Computed values

compound & space group & method & result \\
\hline
Pa2AuZn3 & Fmmm & DFT-r2SCAN & volume of the conventional unit cell 934.6 Å³; number of formula units Z 8 \\
Cu-Ag-Sn compound Cu$_{3}$Ag$_{3}$Sn$_{2}$ & Pm & DFT-PBEsol & volume of the conventional unit cell (8 atoms) 138.7 Å³; volume per atom 17.34 Å³ \\
Mg$_{3}$Zn$_{2}$STe$_{4}$ & R3m & DFT-r2SCAN & volume of the conventional unit cell (hexagonal axes) 886.8 Å³; number of formula units Z 3 \\
ω-Zr & P6/mmm & EAM (force field) & volume of the conventional unit cell (3 atoms) 70.34 Å³; volume per atom 23.45 Å³ \\
zirconium vanadium nitride (ZrV$_{6}$N$_{7}$) & R-3 & DFT-PBEsol & volume of the conventional unit cell (hexagonal axes, Z = 3) 379.3 Å³ \\
Nb-Co-Al compound NbCo$_{2}$Al & P4/mmm & PW91 & volume of the conventional unit cell 52.89 Å³; number of atoms in the cell 4 \\
NdTe$_{3}$ (neodymium tritelluride) & Cmcm & r²SCAN+D3(BJ) & volume of the conventional unit cell (16 atoms) 496.2 Å³; volume per atom 31.01 Å³ \\
ZrSeS & P21/m & r²SCAN+rVV10 & volume of the conventional unit cell (6 atoms) 146.4 Å³ \\
La2Pd2Si & Immm & PET-OMAD-S (machine-learned potential) & volume of the conventional unit cell (Z = 2) 215.5 Å³ \\
Mo-Ag compound Mo$_{3}$Ag & P4/mmm & DFT-PBE & volume of the conventional unit cell (4 atoms) 65.22 Å³; volume per atom 16.30 Å³ \\
In$_{2}$TeSe$_{4}$ & I4/m & r²SCAN+rVV10 & volume of the conventional unit cell 398.7 Å³; number of atoms in the cell 14 \\
V5RhGa2 & P-4m2 & DFT-r2SCAN & volume of the conventional unit cell 106.7 Å³; number of atoms in the cell 8 \\
Zn$_{8}$S$_{6}$TeSe & Pm & DFT-r2SCAN & volume of the conventional unit cell 335.6 Å³; number of formula units Z 1; volume per atom 20.97 Å³ \\
Co-Ag compound CoAg & Pm-3m & DFT-PBEsol & volume of the conventional unit cell (Z = 1) 27.35 Å³; volume per atom 13.68 Å³ \\
AlPt$_2$Tb & Pnma & DFT-PBE & volume of the conventional unit cell (Z = 4) 297.4 Å³ \\
PtPd2NiSi4 & Pm & DFT-PBEsol & volume of the conventional unit cell 111.9 Å³; number of atoms in the cell 8 \\